Crystal	Symmetry	Functional	Remark	Result
CoNi3	R-3m	DFT-PBEsol	-	magnetic moment per formula unit 3.46 μB
C15 NbCr2	Fd-3m	PBE+D3	-	total magnetic moment 0.00 μB/formula unit
C2 Co3 Ga2 Mn7	I4/mmm, no. 139	DFT (r2SCAN)	-	total magnetic moment 20.48 μB per formula unit
Ag1 Al4 Co2 Ni1	Pmm2, no. 25	optB88-vdW	-	net moment 0.00 μB/formula unit
Li1 Mn1 O4 V1	Cmcm, no. 63	r2SCAN+U	-	total magnetic moment 0.00 μB per formula unit
Au1 In1 Yb1	P-62m, no. 189	DFT-PBE	-	net magnetisation per formula unit 0.00 Bohr magnetons
Hf6AgC4S4	P2/m	DFT (r2SCAN)	-	magnetic moment 0.00 μB per formula unit
O3 Sr1 Tc1	C2/c, no. 15	DFT (r2SCAN)	-	total magnetic moment 0.00 μB per formula unit
Ir2 P2 Sm1	P3_121, no. 152	DFT (r2SCAN)	4f moments left out	magnetic moment per formula unit 0.00 μB
Al3 Hf2 Mg1	P6_3/mmc, no. 194	DFT (r2SCAN)	-	magnetic moment 0.59 μB per formula unit
Ag2 Co2 Cu1	I4mm, no. 107	HSE03	another spin order may be lower	net moment 3.96 μB/formula unit
CrSn2	P6222	r2SCAN+SOC	another spin order may be lower	total magnetic moment 3.12 μB/formula unit
half-Heusler TiNiSb	-	DFT-PBE	-	net magnetisation per formula unit 0.00 Bohr magnetons
Ge5 Li3 Mn5 Ni5	I-4m2, no. 119	DFT (r2SCAN)	-	net magnetisation per formula unit 18.52 Bohr magnetons
Hg3 Pa1	Fm-3m, no. 225	DFT (r2SCAN)	-	magnetic moment 0.00 μB per formula unit
Cr1 Hf7 N16 Sr8	C2/m, no. 12	r2SCANh	-	total magnetic moment 2.00 μB per formula unit